## Pb2LiNa3O6 in C2/m
r2SCAN results
remark: without LO-TO splitting
ω_max(Γ): 504 1/cm